Simulation summary

With HSE06, we obtain for Co3MoCr2Ta6 (No. 71) (remark: another spin order may be lower) a total magnetic moment per formula unit of 3.56 μB. Calculations on In2Ba5Sb6 (No. 55) with r²SCAN yield a total magnetic moment per formula unit of 0.00 μB. With r²SCAN, we obtain for Au3RhKC6N6 (No. 149) (remark: another spin order may be lower) a total magnetic moment per formula unit of 0.99 μB. Calculations on NbMgN2 (No. 141) with r²SCAN yield a total magnetic moment per formula unit of 0.00 μB. With PBEsol, we obtain for rutile-type CrO2 (remark: not the ground state) a total magnetic moment per formula unit of 0.00 μB. Calculations on U2Rh3Si5 (Ibam) with r²SCAN yield a total magnetic moment per formula unit of 0.00 μB. With PBE, we obtain for CoIrBi2O6 (No. 99) (remark: another spin order may be lower) a total magnetic moment per formula unit of 3.22 μB. Calculations on CuMg2GaS4 (I-42m) with r²SCAN yield a total magnetic moment per formula unit of 0.00 μB. Calculations on Al2LiNaO4 (No. 166) with HSE06 yield a total magnetic moment per formula unit of 0.00 μB. With HSE06+D3, we obtain for ZrGe2N4 (R-3m) a total magnetic moment per formula unit of 0.00 μB. Calculations on triphylite (FeLiPO4) with HSE06 (remark: not the ground state) yield a total magnetic moment per formula unit of 4.00 μB. With LDA, we obtain for AlFe3 (No. 225) a total magnetic moment per formula unit of 5.88 μB.